Simulation summary

compound, space group, theory, result
GeCO4, F-43m, r²SCAN, unit cell volume (24 atoms) 357.7 Å³; volume per atom 14.90 Å³
Hf4BN2, "C2/m, monoclinic", r²SCAN, volume of the unit cell 196.6 Å³; number of atoms in the cell 14
Pt2VSe6, "P2_1/m, monoclinic", r2SCAN+rVV10, volume of the conventional unit cell 397.8 Å³; number of formula units Z 2; volume per atom 22.10 Å³
Li2PtGa, "F-43m, cubic", GGA-PBE, unit cell volume 225.8 Å³; number of formula units Z 4; volume per atom 14.11 Å³
KLiTiCrSe4, "P2/m, monoclinic", r²SCAN, volume of the unit cell (8 atoms) 174.7 Å³
Ta2Nb3Ru, "Cmmm, orthorhombic", r²SCAN, unit-cell volume (Z = 4) 411.8 Å³
NiAs-type ZrTe, "P6_3/mmc, hexagonal", LAK, cell volume 99.90 Å³; number of atoms in the cell 4; volume per atom 24.98 Å³
Sc3ReO, "C2/m, monoclinic", r²SCAN, unit cell volume 324.2 Å³; number of formula units Z 4
MgCd2Se3, P3m1, r2SCAN+D4, cell volume 166.3 Å³; number of atoms in the cell 6
Na5Cu3Au2O10, "C2/m, monoclinic", r2SCAN+rVV10, unit cell volume (Z = 2) 479.6 Å³; volume per atom 11.99 Å³
Ca2Pt2GaSn3, "Cm, monoclinic", r²SCAN, volume of the conventional unit cell 350.2 Å³; number of atoms in the cell 16
PbZn2Br6, C2/c, r2SCAN+rVV10, unit cell volume (Z = 4) 1124 Å³; volume per atom 31.22 Å³